Computed values

According to DFT (r2SCAN), orthorhombic Y2NiPtAl4 (space group Amm2, #38) has an interband part of Im ε(ω) at a photon energy of 0.5 eV of 34, an interband part of Im ε(ω) at a photon energy of 0.75 eV of 26, an interband part of Im ε(ω) at a photon energy of 1 eV of 17, an interband part of Im ε(ω) at a photon energy of 1.25 eV of 18, an interband part of Im ε(ω) at a photon energy of 1.5 eV of 31 and an interband part of Im ε(ω) at a photon energy of 2 eV of 20.

At the DFT (r2SCAN) level, Ba2Mg4GaSi3 (space group P-4m2) shows an interband part of Im ε(ω) at a photon energy of 3 eV of 19 and an interband part of Im ε(ω) at a photon energy of 5 eV of 5.5.

At the DFT (r2SCAN) level, tetragonal NbMnNi6 (space group P4/mmm, #123) shows an interband part of Im ε(ω) at a photon energy of 3 eV of 21 and an interband part of Im ε(ω) at a photon energy of 5 eV of 7.1.

According to DFT (r2SCAN), rhombohedral Sc2GeTe (space group R-3m, #166) has an interband part of Im ε(ω) at a photon energy of 0.5 eV of 3.8, an interband part of Im ε(ω) at a photon energy of 0.75 eV of 7.3, an interband part of Im ε(ω) at a photon energy of 1 eV of 14, an interband part of Im ε(ω) at a photon energy of 1.25 eV of 19, an interband part of Im ε(ω) at a photon energy of 1.5 eV of 19 and an interband part of Im ε(ω) at a photon energy of 2 eV of 14.

According to DFT (r2SCAN), orthorhombic MgCu5Zn2 (space group Immm, #71) has an interband part of Im ε(ω) at a photon energy of 3 eV of 7.4 and an interband part of Im ε(ω) at a photon energy of 5 eV of 5.4.

At the r²SCAN+rVV10 level, orthorhombic TaNi2Sb2 (space group Pnma, #62) shows an interband part of Im ε(ω) at a photon energy of 0.5 eV of 28, an interband part of Im ε(ω) at a photon energy of 0.75 eV of 22, an interband part of Im ε(ω) at a photon energy of 1 eV of 14, an interband part of Im ε(ω) at a photon energy of 1.25 eV of 17, an interband part of Im ε(ω) at a photon energy of 1.5 eV of 17 and an interband part of Im ε(ω) at a photon energy of 2 eV of 16.

At the DFT (r2SCAN) level, tetragonal IrPt3Zn4 (space group P4/mmm, #123) shows an interband part of Im ε(ω) at a photon energy of 3 eV of 11 and an interband part of Im ε(ω) at a photon energy of 5 eV of 6.3.

According to DFT (r2SCAN), tetragonal WIr8 (space group I4/mmm, #139) has an interband part of Im ε(ω) at a photon energy of 0.5 eV of 209, an interband part of Im ε(ω) at a photon energy of 0.75 eV of 105, an interband part of Im ε(ω) at a photon energy of 1 eV of 68, an interband part of Im ε(ω) at a photon energy of 1.25 eV of 48, an interband part of Im ε(ω) at a photon energy of 1.5 eV of 42 and an interband part of Im ε(ω) at a photon energy of 2 eV of 48.

At the DFT (r2SCAN) level, hexagonal YZn2Ga (space group P6_3/mmc, #194) shows an interband part of Im ε(ω) at a photon energy of 0.5 eV of 34, an interband part of Im ε(ω) at a photon energy of 0.75 eV of 30, an interband part of Im ε(ω) at a photon energy of 1 eV of 29, an interband part of Im ε(ω) at a photon energy of 1.25 eV of 26, an interband part of Im ε(ω) at a photon energy of 1.5 eV of 30 and an interband part of Im ε(ω) at a photon energy of 2 eV of 42.

According to r²SCAN+rVV10, HfSnSe4 (space group P2/m) has an interband part of Im ε(ω) at a photon energy of 3 eV of 5.7 and an interband part of Im ε(ω) at a photon energy of 5 eV of 10.

According to DFT (r2SCAN), monoclinic MgAu8Al2 (space group C2/m, #12) has an interband part of Im ε(ω) at a photon energy of 3 eV of 8.2 and an interband part of Im ε(ω) at a photon energy of 5 eV of 4.4.

According to DFT (r2SCAN), Ba2Au6GaGe (space group Immm) has an interband part of Im ε(ω) at a photon energy of 3 eV of 9.6 and an interband part of Im ε(ω) at a photon energy of 5 eV of 4.9.

At the DFT (r2SCAN) level, tetragonal Pd6AgGe (space group P4/mmm, #123) shows an interband part of Im ε(ω) at a photon energy of 3 eV of 12 and an interband part of Im ε(ω) at a photon energy of 5 eV of 6.2.

According to DFT (r2SCAN), rhombohedral Sc4MgRhIr2 (space group R-3m, #166) has an interband part of Im ε(ω) at a photon energy of 0.5 eV of 23, an interband part of Im ε(ω) at a photon energy of 0.75 eV of 25, an interband part of Im ε(ω) at a photon energy of 1 eV of 47, an interband part of Im ε(ω) at a photon energy of 1.25 eV of 43, an interband part of Im ε(ω) at a photon energy of 1.5 eV of 27 and an interband part of Im ε(ω) at a photon energy of 2 eV of 16.

According to DFT (r2SCAN), orthorhombic MgAg3ZnAl (space group Cmcm, #63) has an interband part of Im ε(ω) at a photon energy of 0.5 eV of 51, an interband part of Im ε(ω) at a photon energy of 0.75 eV of 15, an interband part of Im ε(ω) at a photon energy of 1 eV of 10, an interband part of Im ε(ω) at a photon energy of 1.25 eV of 20, an interband part of Im ε(ω) at a photon energy of 1.5 eV of 22 and an interband part of Im ε(ω) at a photon energy of 2 eV of 17.

At the DFT (r2SCAN) level, LaAgSn2 (space group P4/nmm) shows an interband part of Im ε(ω) at a photon energy of 0.5 eV of 82, an interband part of Im ε(ω) at a photon energy of 0.75 eV of 62, an interband part of Im ε(ω) at a photon energy of 1 eV of 39, an interband part of Im ε(ω) at a photon energy of 1.25 eV of 24, an interband part of Im ε(ω) at a photon energy of 1.5 eV of 16 and an interband part of Im ε(ω) at a photon energy of 2 eV of 12.

According to DFT (r2SCAN), orthorhombic TiMoSi (space group Pnma, #62) has an interband part of Im ε(ω) at a photon energy of 0.5 eV of 66, an interband part of Im ε(ω) at a photon energy of 0.75 eV of 41, an interband part of Im ε(ω) at a photon energy of 1 eV of 33, an interband part of Im ε(ω) at a photon energy of 1.25 eV of 28, an interband part of Im ε(ω) at a photon energy of 1.5 eV of 25 and an interband part of Im ε(ω) at a photon energy of 2 eV of 28.

At the DFT (r2SCAN) level, orthorhombic ScMgGaSn (space group Pmmm, #47) shows an interband part of Im ε(ω) at a photon energy of 0.5 eV of 58, an interband part of Im ε(ω) at a photon energy of 0.75 eV of 28, an interband part of Im ε(ω) at a photon energy of 1 eV of 22, an interband part of Im ε(ω) at a photon energy of 1.25 eV of 23, an interband part of Im ε(ω) at a photon energy of 1.5 eV of 31 and an interband part of Im ε(ω) at a photon energy of 2 eV of 24.

According to DFT (r2SCAN), hexagonal Pt6Ge2Si (space group P-62m, #189) has an interband part of Im ε(ω) at a photon energy of 3 eV of 13 and an interband part of Im ε(ω) at a photon energy of 5 eV of 8.7.

According to DFT (r2SCAN), orthorhombic SrAl (space group Cmcm, #63) has an interband part of Im ε(ω) at a photon energy of 3 eV of 6.4 and an interband part of Im ε(ω) at a photon energy of 5 eV of 4.0.

At the DFT (r2SCAN) level, tetragonal CaPdIn6 (space group P4/mmm, #123) shows an interband part of Im ε(ω) at a photon energy of 3 eV of 11 and an interband part of Im ε(ω) at a photon energy of 5 eV of 3.8.

At the DFT (r2SCAN) level, YbMn2As2 (space group P-3m1) shows an interband part of Im ε(ω) at a photon energy of 0.5 eV of 14, an interband part of Im ε(ω) at a photon energy of 0.75 eV of 11, an interband part of Im ε(ω) at a photon energy of 1 eV of 6.5, an interband part of Im ε(ω) at a photon energy of 1.25 eV of 5.9, an interband part of Im ε(ω) at a photon energy of 1.5 eV of 6.0 and an interband part of Im ε(ω) at a photon energy of 2 eV of 6.8.

According to DFT (r2SCAN), monoclinic Ag2Au3Ga2 (space group C2/m, #12) has an interband part of Im ε(ω) at a photon energy of 3 eV of 7.9 and an interband part of Im ε(ω) at a photon energy of 5 eV of 4.3.

According to DFT (r2SCAN), orthorhombic CaCu2ZnSi (space group Imm2, #44) has an interband part of Im ε(ω) at a photon energy of 3 eV of 9.9 and an interband part of Im ε(ω) at a photon energy of 5 eV of 6.5.

According to DFT (r2SCAN), trigonal La2ScS3 (space group P-3m1, #164) has an interband part of Im ε(ω) at a photon energy of 3 eV of 2.3 and an interband part of Im ε(ω) at a photon energy of 5 eV of 5.6.

According to DFT (r2SCAN), CrFeIr2 (space group P4/mmm) has an interband part of Im ε(ω) at a photon energy of 0.5 eV of 45, an interband part of Im ε(ω) at a photon energy of 0.75 eV of 40, an interband part of Im ε(ω) at a photon energy of 1 eV of 43, an interband part of Im ε(ω) at a photon energy of 1.25 eV of 43, an interband part of Im ε(ω) at a photon energy of 1.5 eV of 52 and an interband part of Im ε(ω) at a photon energy of 2 eV of 46.

According to DFT (r2SCAN), YIrIn4 (space group Pmma) has an interband part of Im ε(ω) at a photon energy of 3 eV of 15 and an interband part of Im ε(ω) at a photon energy of 5 eV of 7.8.

At the DFT (r2SCAN) level, cubic TiNbMoMn (space group F-43m, #216) shows an interband part of Im ε(ω) at a photon energy of 3 eV of 21 and an interband part of Im ε(ω) at a photon energy of 5 eV of 14.

At the r²SCAN+rVV10 level, rhombohedral SbAs3 (space group R3m, #160) shows an interband part of Im ε(ω) at a photon energy of 3 eV of 34 and an interband part of Im ε(ω) at a photon energy of 5 eV of 7.2.

According to DFT (r2SCAN), orthorhombic Sr3Pd3Ga8 (space group Immm, #71) has an interband part of Im ε(ω) at a photon energy of 0.5 eV of 47, an interband part of Im ε(ω) at a photon energy of 0.75 eV of 31, an interband part of Im ε(ω) at a photon energy of 1 eV of 27, an interband part of Im ε(ω) at a photon energy of 1.25 eV of 30, an interband part of Im ε(ω) at a photon energy of 1.5 eV of 29 and an interband part of Im ε(ω) at a photon energy of 2 eV of 23.

According to DFT (r2SCAN), tetragonal MgAu6In (space group I4/mmm, #139) has an interband part of Im ε(ω) at a photon energy of 0.5 eV of 54, an interband part of Im ε(ω) at a photon energy of 0.75 eV of 41, an interband part of Im ε(ω) at a photon energy of 1 eV of 29, an interband part of Im ε(ω) at a photon energy of 1.25 eV of 18, an interband part of Im ε(ω) at a photon energy of 1.5 eV of 11 and an interband part of Im ε(ω) at a photon energy of 2 eV of 9.6.

According to DFT (r2SCAN), orthorhombic Ta2Ru3Pt3 (space group Pmmm, #47) has an interband part of Im ε(ω) at a photon energy of 3 eV of 33 and an interband part of Im ε(ω) at a photon energy of 5 eV of 12.